Simulation summary

## Fd-3m La2Zr2O7(110)/F-43m CdTe(110) interface
r2SCAN+rVV10 results
work of separation W_sep: 0.428 J/m2
d_min (film–substrate): 2.18 Å
interfacial dipole energy: -1.04 eV

## P-4m2 AlInP2(112) [zincblende (110)]/Pm-3m BaSnO3(110) interface, lattice match 3
r2SCAN+rVV10 results
work of separation W_sep: 1.61 J/m2
d_min (film–substrate): 1.80 Å
interfacial dipole energy: 1.20 eV

## Pm-3m TmMg(100)/Fm-3m TiC(100) interface
r2SCAN+rVV10 results
work of separation W_sep: 2.39 J/m2
d_min (film–substrate): 2.33 Å
contact potential Vc: -1.50 eV

## Fm-3m NdTe(100)/Fm-3m ZrC(100) interface
r2SCAN+rVV10 results
work of separation W_sep: 1.08 J/m2
d_min (film–substrate): 2.54 Å
contact potential Vc: -0.93 eV

## I4/mmm Hf3Te2(001)/Fm-3m Co(100) interface
r2SCAN+rVV10 results
work of separation W_sep: 1.10 J/m2
d_min (film–substrate): 2.67 Å
contact potential Vc: -0.47 eV

## Sn(100) on top of diamond-structured C(111)
r2SCAN+rVV10 results
remark: this method failed its lab check
work of separation W_sep: 0.55 J/m2
metal–substrate work of adhesion Wa (not exceeding 2σ_metal): 0.55 J/m2
Young's contact angle: 94 deg
observed: Sn on C (diamond): work of adhesion = 0.066 J/m² (single crystal, (111) face, 1373 K, liquid metal, face roughness Ra 0.051 um, contact angle)

## Fm-3m NaCl(100)/I-42m Cu2CdGeTe4(001) interface
r2SCAN+rVV10 results
work of separation W_sep: 0.230 J/m2
d_min (film–substrate): 2.42 Å
interfacial dipole energy: -0.372 eV

## P6_3mc ZnO(0001)A/P-3m1 AgScSe2(10-10) interface
r2SCAN+rVV10 results
work of separation W_sep: 1.71 J/m2
d_min (film–substrate): 1.85 Å
interfacial dipole energy: -0.59 eV